{"compound": "Sc2Rh2Zn", "space_group": "Immm", "method": "r2SCAN meta-GGA", "mean Bader atomic volume of scandium [Å³]": 11.2, "mean Bader atomic volume of rhodium [Å³]": 24.1, "mean Bader atomic volume of zinc [Å³]": 15.8}
{"compound": "YCl3·6H2O", "space_group": "P2/c", "method": "r2SCAN+rVV10", "mean Bader atomic volume of yttrium [Å³]": 12.4, "mean Bader atomic volume of oxygen [Å³]": 16.9, "mean Bader atomic volume of hydrogen [Å³]": 2.0, "mean Bader atomic volume of chlorine [Å³]": 32.2}
{"compound": "La3Zn2Ge2", "space_group": "Immm", "method": "r2SCAN meta-GGA", "mean Bader atomic volume of lanthanum [Å³]": 25.6, "mean Bader atomic volume of zinc [Å³]": 20.5, "mean Bader atomic volume of germanium [Å³]": 30.4}
{"compound": "YBiO3", "space_group": "C2/m", "method": "r2SCAN meta-GGA", "mean Bader atomic volume of yttrium [Å³]": 13.0, "mean Bader atomic volume of bismuth [Å³]": 21.2, "mean Bader atomic volume of oxygen [Å³]": 15.6}
{"compound": "SrY4Zn5", "space_group": "P4/mmm", "method": "r2SCAN meta-GGA", "mean Bader atomic volume of strontium [Å³]": 21.1, "mean Bader atomic volume of yttrium [Å³]": 17.8, "mean Bader atomic volume of zinc [Å³]": 29.1}
{"compound": "CaAl4Se7", "space_group": "Pmn21", "method": "r2SCAN+rVV10", "mean Bader atomic volume of calcium [Å³]": 17.0, "mean Bader atomic volume of aluminum [Å³]": 6.2, "mean Bader atomic volume of selenium [Å³]": 39.2}
{"compound": "Ti3TaN2", "space_group": "Cmcm", "method": "r2SCAN meta-GGA", "mean Bader atomic volume of titanium [Å³]": 11.0, "mean Bader atomic volume of tantalum [Å³]": 20.3, "mean Bader atomic volume of nitrogen [Å³]": 11.0}
{"compound": "Mg2Te2O7", "space_group": "Cm", "method": "r2SCAN meta-GGA", "mean Bader atomic volume of magnesium [Å³]": 5.0, "mean Bader atomic volume of tellurium [Å³]": 13.9, "mean Bader atomic volume of oxygen [Å³]": 15.3}
{"compound": "Sr6In5", "space_group": "Immm", "method": "r2SCAN meta-GGA", "mean Bader atomic volume of strontium [Å³]": 24.0, "mean Bader atomic volume of indium [Å³]": 51.2}
{"compound": "K2Ti8O17", "space_group": "C2/m", "method": "r2SCAN meta-GGA", "mean Bader atomic volume of potassium [Å³]": 18.9, "mean Bader atomic volume of titanium [Å³]": 7.1, "mean Bader atomic volume of oxygen [Å³]": 14.4}
{"compound": "VRh6Pt5", "space_group": "Cmmm", "method": "r2SCAN meta-GGA", "mean Bader atomic volume of vanadium [Å³]": 8.8, "mean Bader atomic volume of rhodium [Å³]": 13.8, "mean Bader atomic volume of platinum [Å³]": 15.9}
{"compound": "Mg30FeVO32", "space_group": "P4/mmm", "method": "r2SCAN+U", "mean Bader atomic volume of magnesium [Å³]": 4.5, "mean Bader atomic volume of iron [Å³]": 9.0, "mean Bader atomic volume of vanadium [Å³]": 9.4, "mean Bader atomic volume of oxygen [Å³]": 14.0}
{"compound": "Ca2CdSb2", "space_group": "Pnma", "method": "r2SCAN+rVV10", "mean Bader atomic volume of calcium [Å³]": 15.4, "mean Bader atomic volume of cadmium [Å³]": 24.3, "mean Bader atomic volume of antimony [Å³]": 45.7}
{"compound": "Ti3PtN", "space_group": "Pm-3m", "method": "r2SCAN meta-GGA", "mean Bader atomic volume of titanium [Å³]": 9.5, "mean Bader atomic volume of platinum [Å³]": 28.5, "mean Bader atomic volume of nitrogen [Å³]": 10.8}
{"compound": "Mg2TiGa", "space_group": "P4/mmm", "method": "r2SCAN meta-GGA", "mean Bader atomic volume of magnesium [Å³]": 6.7, "mean Bader atomic volume of titanium [Å³]": 21.1, "mean Bader atomic volume of gallium [Å³]": 33.8}
{"compound": "Y3Ru2Ge3", "space_group": "Cmcm", "method": "r2SCAN meta-GGA", "mean Bader atomic volume of yttrium [Å³]": 16.1, "mean Bader atomic volume of ruthenium [Å³]": 22.5, "mean Bader atomic volume of germanium [Å³]": 22.5}
{"compound": "TaVSi4", "space_group": "P2", "method": "r2SCAN meta-GGA", "mean Bader atomic volume of tantalum [Å³]": 13.6, "mean Bader atomic volume of vanadium [Å³]": 10.0, "mean Bader atomic volume of silicon [Å³]": 14.4}
{"compound": "Cs3Pb2Br7", "space_group": "I4/mmm", "method": "r2SCAN+rVV10", "mean Bader atomic volume of cesium [Å³]": 42.9, "mean Bader atomic volume of lead [Å³]": 23.7, "mean Bader atomic volume of bromine [Å³]": 43.7}
{"compound": "Zr2CoGe", "space_group": "Pmn21", "method": "r2SCAN meta-GGA", "mean Bader atomic volume of zirconium [Å³]": 15.2, "mean Bader atomic volume of cobalt [Å³]": 18.9, "mean Bader atomic volume of germanium [Å³]": 22.3}
{"compound": "La6AlSb2", "space_group": "P-62m", "method": "r2SCAN+rVV10", "mean Bader atomic volume of lanthanum [Å³]": 29.8, "mean Bader atomic volume of aluminum [Å³]": 35.4, "mean Bader atomic volume of antimony [Å³]": 43.1}
{"compound": "MgHfIr2", "space_group": "P4/mmm", "method": "r2SCAN meta-GGA", "mean Bader atomic volume of magnesium [Å³]": 5.0, "mean Bader atomic volume of hafnium [Å³]": 11.6, "mean Bader atomic volume of iridium [Å³]": 23.9}
{"compound": "Sr6Ca3Ir", "space_group": "Cmcm", "method": "r2SCAN meta-GGA", "mean Bader atomic volume of strontium [Å³]": 36.5, "mean Bader atomic volume of calcium [Å³]": 62.4, "mean Bader atomic volume of iridium [Å³]": 60.7}
{"compound": "MnOsSb2O6", "space_group": "P21/c", "method": "r2SCAN+U", "mean Bader atomic volume of manganese [Å³]": 10.3, "mean Bader atomic volume of osmium [Å³]": 12.0, "mean Bader atomic volume of antimony [Å³]": 15.4, "mean Bader atomic volume of oxygen [Å³]": 11.9}
{"compound": "BiAuTe2", "space_group": "R-3m", "method": "r2SCAN+rVV10", "mean Bader atomic volume of bismuth [Å³]": 26.9, "mean Bader atomic volume of gold [Å³]": 42.9, "mean Bader atomic volume of tellurium [Å³]": 41.5}
{"compound": "Zr2CuAl3", "space_group": "P63/mmc", "method": "r2SCAN meta-GGA", "mean Bader atomic volume of zirconium [Å³]": 16.9, "mean Bader atomic volume of copper [Å³]": 20.1, "mean Bader atomic volume of aluminum [Å³]": 15.8}
{"compound": "RuPt6Zn", "space_group": "P4/mmm", "method": "r2SCAN meta-GGA", "mean Bader atomic volume of ruthenium [Å³]": 13.1, "mean Bader atomic volume of platinum [Å³]": 16.1, "mean Bader atomic volume of zinc [Å³]": 9.9}
{"compound": "Fe13Zn3", "space_group": "Amm2", "method": "r2SCAN meta-GGA", "mean Bader atomic volume of iron [Å³]": 12.0, "mean Bader atomic volume of zinc [Å³]": 12.5}
{"compound": "YAgIn5", "space_group": "P4/mmm", "method": "r2SCAN meta-GGA", "mean Bader atomic volume of yttrium [Å³]": 17.4, "mean Bader atomic volume of silver [Å³]": 21.3, "mean Bader atomic volume of indium [Å³]": 26.7}
{"compound": "ZrNi8Zn3", "space_group": "P3m1", "method": "r2SCAN meta-GGA", "mean Bader atomic volume of zirconium [Å³]": 12.8, "mean Bader atomic volume of nickel [Å³]": 12.1, "mean Bader atomic volume of zinc [Å³]": 12.4}
{"compound": "NbNi3P2", "space_group": "Pm", "method": "r2SCAN meta-GGA", "mean Bader atomic volume of niobium [Å³]": 12.5, "mean Bader atomic volume of nickel [Å³]": 10.5, "mean Bader atomic volume of phosphorus [Å³]": 14.2}
{"compound": "K3Na2HgF9", "space_group": "P-3m1", "method": "r2SCAN meta-GGA", "mean Bader atomic volume of potassium [Å³]": 20.8, "mean Bader atomic volume of sodium [Å³]": 7.4, "mean Bader atomic volume of mercury [Å³]": 14.1, "mean Bader atomic volume of fluorine [Å³]": 16.8}
{"compound": "MgPt7In2P2", "space_group": "I4/mmm", "method": "r2SCAN meta-GGA", "mean Bader atomic volume of magnesium [Å³]": 5.0, "mean Bader atomic volume of platinum [Å³]": 20.9, "mean Bader atomic volume of indium [Å³]": 19.6, "mean Bader atomic volume of phosphorus [Å³]": 14.8}